{"formula": "InTaO4", "sg": "F-43m", "xc": "DFT-PBEsol", "volume of the conventional unit cell (Z = 4) [Å³]": 704.6, "volume per atom [Å³]": 29.36}
{"formula": "Sc2Hf3Fe2", "sg": "C2/m", "xc": "DFT (r2SCAN)", "cell volume [Å³]": 269.9, "number of atoms in the cell": 14, "volume per atom [Å³]": 19.28}